{"compound": "Ir1 Si2 Ti2", "space_group": "P4/mbm", "method": "r²SCAN", "remark": "metallic, and in good metals electrons carry most of the heat", "K/G": 1.53, "speed of sound (longitudinal) [km/s]": 6.82, "S-wave velocity V_S [km/s]": 4.03, "Debye-averaged speed of sound [km/s]": 4.46, "T_D [K]": 544, "minimum lattice contribution to the thermal conductivity [W m-1 K-1]": 1.4}
{"compound": "Ca2Fe2Ge2N", "space_group": "C2/m", "method": "r²SCAN", "remark": "metallic, and in good metals electrons carry most of the heat", "K/G": 1.58, "speed of sound (longitudinal) [km/s]": 5.46, "S-wave velocity V_S [km/s]": 3.20, "Debye-averaged speed of sound [km/s]": 3.55, "T_D [K]": 411, "minimum lattice contribution to the thermal conductivity [W m-1 K-1]": 1.0}
{"compound": "Fe1 Ga6 Rh5", "space_group": "Immm", "method": "r²SCAN", "remark": "metallic, and in good metals electrons carry most of the heat", "K/G": 2.39, "speed of sound (longitudinal) [km/s]": 5.42, "S-wave velocity V_S [km/s]": 2.81, "Debye-averaged speed of sound [km/s]": 3.14, "T_D [K]": 395, "minimum lattice contribution to the thermal conductivity [W m-1 K-1]": 1.1}
{"compound": "Co8Pt3", "space_group": "C2/m", "method": "r²SCAN", "remark": "metallic, and in good metals electrons carry most of the heat", "K/G": 2.55, "speed of sound (longitudinal) [km/s]": 5.05, "S-wave velocity V_S [km/s]": 2.56, "Debye-averaged speed of sound [km/s]": 2.87, "T_D [K]": 371, "minimum lattice contribution to the thermal conductivity [W m-1 K-1]": 1.1}
{"compound": "La1 Mg1 Ru1", "space_group": "Cmce", "method": "r²SCAN", "remark": "metallic, and in good metals electrons carry most of the heat", "K/G": 2.25, "speed of sound (longitudinal) [km/s]": 3.74, "S-wave velocity V_S [km/s]": 1.97, "Debye-averaged speed of sound [km/s]": 2.21, "T_D [K]": 227, "minimum lattice contribution to the thermal conductivity [W m-1 K-1]": 0.51}
{"compound": "F1 O6 S1 Tc1", "space_group": "P21/c", "method": "r2SCAN+rVV10", "K/G": 1.14, "speed of sound (longitudinal) [km/s]": 3.14, "S-wave velocity V_S [km/s]": 2.00, "Debye-averaged speed of sound [km/s]": 2.19, "T_D [K]": 277, "minimum lattice contribution to the thermal conductivity [W m-1 K-1]": 0.71}
{"compound": "Sr3Co4Si4", "space_group": "I-43m", "method": "r²SCAN", "remark": "metallic, and in good metals electrons carry most of the heat", "K/G": 1.35, "speed of sound (longitudinal) [km/s]": 5.26, "S-wave velocity V_S [km/s]": 3.21, "Debye-averaged speed of sound [km/s]": 3.55, "T_D [K]": 404, "minimum lattice contribution to the thermal conductivity [W m-1 K-1]": 0.95}
{"compound": "Ba2 Ga2 O7 Si1", "space_group": "P21", "method": "r²SCAN", "K/G": 2.19, "speed of sound (longitudinal) [km/s]": 5.57, "S-wave velocity V_S [km/s]": 2.97, "Debye-averaged speed of sound [km/s]": 3.31, "T_D [K]": 396, "minimum lattice contribution to the thermal conductivity [W m-1 K-1]": 1.0}
{"compound": "Ba2 O1 P2 Sr2", "space_group": "I4/mmm", "method": "r2SCAN+rVV10", "K/G": 1.61, "speed of sound (longitudinal) [km/s]": 4.62, "S-wave velocity V_S [km/s]": 2.69, "Debye-averaged speed of sound [km/s]": 2.98, "T_D [K]": 292, "minimum lattice contribution to the thermal conductivity [W m-1 K-1]": 0.60}
{"compound": "Bi1 Mg3", "space_group": "Pm-3m", "method": "r²SCAN", "remark": "metallic, and in good metals electrons carry most of the heat", "K/G": 3.13, "speed of sound (longitudinal) [km/s]": 3.55, "S-wave velocity V_S [km/s]": 1.68, "Debye-averaged speed of sound [km/s]": 1.89, "T_D [K]": 195, "minimum lattice contribution to the thermal conductivity [W m-1 K-1]": 0.46}
{"compound": "Be2 Hf1", "space_group": "P6/mmm", "method": "r²SCAN", "remark": "metallic, and in good metals electrons carry most of the heat", "K/G": 1.19, "speed of sound (longitudinal) [km/s]": 5.79, "S-wave velocity V_S [km/s]": 3.65, "Debye-averaged speed of sound [km/s]": 4.01, "T_D [K]": 507, "minimum lattice contribution to the thermal conductivity [W m-1 K-1]": 1.3}
{"compound": "Ge2 Hf1 Zr2", "space_group": "P4/mbm", "method": "r²SCAN", "remark": "metallic, and in good metals electrons carry most of the heat", "K/G": 1.51, "speed of sound (longitudinal) [km/s]": 5.38, "S-wave velocity V_S [km/s]": 3.19, "Debye-averaged speed of sound [km/s]": 3.53, "T_D [K]": 392, "minimum lattice contribution to the thermal conductivity [W m-1 K-1]": 0.91}
{"compound": "Y2Pt4P3", "space_group": "I-4m2", "method": "r²SCAN", "remark": "metallic, and in good metals electrons carry most of the heat", "K/G": 4.40, "speed of sound (longitudinal) [km/s]": 4.37, "S-wave velocity V_S [km/s]": 1.82, "Debye-averaged speed of sound [km/s]": 2.06, "T_D [K]": 236, "minimum lattice contribution to the thermal conductivity [W m-1 K-1]": 0.66}
{"compound": "Rb3Ag2NiF9", "space_group": "P-3m1", "method": "r2SCAN+U", "remark": "metallic, and in good metals electrons carry most of the heat", "K/G": 2.56, "speed of sound (longitudinal) [km/s]": 4.67, "S-wave velocity V_S [km/s]": 2.37, "Debye-averaged speed of sound [km/s]": 2.65, "T_D [K]": 317, "minimum lattice contribution to the thermal conductivity [W m-1 K-1]": 0.84}
{"compound": "B6 Ba7 O18 Pd1", "space_group": "R-3", "method": "r²SCAN", "K/G": 2.31, "speed of sound (longitudinal) [km/s]": 4.72, "S-wave velocity V_S [km/s]": 2.47, "Debye-averaged speed of sound [km/s]": 2.76, "T_D [K]": 336, "minimum lattice contribution to the thermal conductivity [W m-1 K-1]": 0.90}
{"compound": "Mg3 O6 W1", "space_group": "R-3", "method": "r²SCAN", "K/G": 2.00, "speed of sound (longitudinal) [km/s]": 6.73, "S-wave velocity V_S [km/s]": 3.68, "Debye-averaged speed of sound [km/s]": 4.11, "T_D [K]": 552, "minimum lattice contribution to the thermal conductivity [W m-1 K-1]": 1.6}
{"compound": "NaCl-type CeS", "method": "r²SCAN", "remark": "metallic, and in good metals electrons carry most of the heat", "K/G": 1.68, "speed of sound (longitudinal) [km/s]": 4.81, "S-wave velocity V_S [km/s]": 2.77, "Debye-averaged speed of sound [km/s]": 3.08, "T_D [K]": 316, "minimum lattice contribution to the thermal conductivity [W m-1 K-1]": 0.68}
{"compound": "Fe5 V1 Zr4", "space_group": "P4/mmm", "method": "r²SCAN", "remark": "metallic, and in good metals electrons carry most of the heat", "K/G": 2.11, "speed of sound (longitudinal) [km/s]": 5.08, "S-wave velocity V_S [km/s]": 2.73, "Debye-averaged speed of sound [km/s]": 3.05, "T_D [K]": 362, "minimum lattice contribution to the thermal conductivity [W m-1 K-1]": 0.93}
{"compound": "C25H35NO4", "space_group": "P1", "method": "r2SCAN+rVV10", "K/G": 2.19, "speed of sound (longitudinal) [km/s]": 3.55, "S-wave velocity V_S [km/s]": 1.89, "Debye-averaged speed of sound [km/s]": 2.11, "T_D [K]": 310, "minimum lattice contribution to the thermal conductivity [W m-1 K-1]": 0.99}
{"compound": "C2H8Cl3MnN", "space_group": "P21/c", "method": "r2SCAN+rVV10", "K/G": 2.65, "speed of sound (longitudinal) [km/s]": 3.72, "S-wave velocity V_S [km/s]": 1.87, "Debye-averaged speed of sound [km/s]": 2.09, "T_D [K]": 275, "minimum lattice contribution to the thermal conductivity [W m-1 K-1]": 0.81}
{"compound": "Cu1 Ga5 Ru4", "space_group": "P4/mmm", "method": "r²SCAN", "remark": "metallic, and in good metals electrons carry most of the heat", "K/G": 2.28, "speed of sound (longitudinal) [km/s]": 5.58, "S-wave velocity V_S [km/s]": 2.93, "Debye-averaged speed of sound [km/s]": 3.28, "T_D [K]": 411, "minimum lattice contribution to the thermal conductivity [W m-1 K-1]": 1.1}
{"compound": "Ca2 Ga1 Pt7 Si3", "space_group": "I-4m2", "method": "r²SCAN", "remark": "metallic, and in good metals electrons carry most of the heat", "K/G": 2.85, "speed of sound (longitudinal) [km/s]": 4.37, "S-wave velocity V_S [km/s]": 2.14, "Debye-averaged speed of sound [km/s]": 2.40, "T_D [K]": 277, "minimum lattice contribution to the thermal conductivity [W m-1 K-1]": 0.72}
{"compound": "Ir5 Nb1 Ti4", "space_group": "P4/mmm", "method": "r²SCAN", "remark": "metallic, and in good metals electrons carry most of the heat", "K/G": 2.61, "speed of sound (longitudinal) [km/s]": 5.25, "S-wave velocity V_S [km/s]": 2.64, "Debye-averaged speed of sound [km/s]": 2.96, "T_D [K]": 357, "minimum lattice contribution to the thermal conductivity [W m-1 K-1]": 0.96}
{"compound": "F8 Fe5 O4", "space_group": "Cmmm", "method": "r2SCAN+U", "K/G": 2.24, "speed of sound (longitudinal) [km/s]": 6.32, "S-wave velocity V_S [km/s]": 3.34, "Debye-averaged speed of sound [km/s]": 3.73, "T_D [K]": 495, "minimum lattice contribution to the thermal conductivity [W m-1 K-1]": 1.4}
{"compound": "Ge1 Na2 O4 Zn1", "space_group": "Pc", "method": "r²SCAN", "K/G": 2.63, "speed of sound (longitudinal) [km/s]": 5.50, "S-wave velocity V_S [km/s]": 2.76, "Debye-averaged speed of sound [km/s]": 3.10, "T_D [K]": 390, "minimum lattice contribution to the thermal conductivity [W m-1 K-1]": 1.1}
{"compound": "Ti5Ru6Zn", "space_group": "Immm", "method": "r²SCAN", "remark": "metallic, and in good metals electrons carry most of the heat", "K/G": 2.18, "speed of sound (longitudinal) [km/s]": 6.41, "S-wave velocity V_S [km/s]": 3.42, "Debye-averaged speed of sound [km/s]": 3.82, "T_D [K]": 469, "minimum lattice contribution to the thermal conductivity [W m-1 K-1]": 1.3}
{"compound": "F4 In1 K1", "space_group": "Pnma", "method": "r²SCAN", "K/G": 1.69, "speed of sound (longitudinal) [km/s]": 3.84, "S-wave velocity V_S [km/s]": 2.21, "Debye-averaged speed of sound [km/s]": 2.45, "T_D [K]": 285, "minimum lattice contribution to the thermal conductivity [W m-1 K-1]": 0.70}
{"compound": "Mn4 Mo1 Nb1", "space_group": "F-43m", "method": "r²SCAN", "remark": "metallic, and in good metals electrons carry most of the heat", "K/G": 1.42, "speed of sound (longitudinal) [km/s]": 5.34, "S-wave velocity V_S [km/s]": 3.22, "Debye-averaged speed of sound [km/s]": 3.56, "T_D [K]": 438, "minimum lattice contribution to the thermal conductivity [W m-1 K-1]": 1.1}
{"compound": "Ga1 Mn6 Sc1 Sn5", "space_group": "P-6m2", "method": "r²SCAN", "remark": "metallic, and in good metals electrons carry most of the heat", "K/G": 1.29, "speed of sound (longitudinal) [km/s]": 4.35, "S-wave velocity V_S [km/s]": 2.68, "Debye-averaged speed of sound [km/s]": 2.96, "T_D [K]": 335, "minimum lattice contribution to the thermal conductivity [W m-1 K-1]": 0.78}
{"compound": "Mg1 Se1", "space_group": "P63/m", "method": "r2SCAN+rVV10", "K/G": 3.62, "speed of sound (longitudinal) [km/s]": 4.33, "S-wave velocity V_S [km/s]": 1.95, "Debye-averaged speed of sound [km/s]": 2.19, "T_D [K]": 207, "minimum lattice contribution to the thermal conductivity [W m-1 K-1]": 0.46}
{"compound": "Fe5 Ni7", "space_group": "C2/m", "method": "r²SCAN", "remark": "metallic, and in good metals electrons carry most of the heat", "K/G": 2.62, "speed of sound (longitudinal) [km/s]": 5.86, "S-wave velocity V_S [km/s]": 2.95, "Debye-averaged speed of sound [km/s]": 3.30, "T_D [K]": 441, "minimum lattice contribution to the thermal conductivity [W m-1 K-1]": 1.3}
{"compound": "Ga1 Rh2 Sn1", "space_group": "P4/mmm", "method": "r²SCAN", "remark": "metallic, and in good metals electrons carry most of the heat", "K/G": 3.68, "speed of sound (longitudinal) [km/s]": 4.82, "S-wave velocity V_S [km/s]": 2.15, "Debye-averaged speed of sound [km/s]": 2.43, "T_D [K]": 292, "minimum lattice contribution to the thermal conductivity [W m-1 K-1]": 0.83}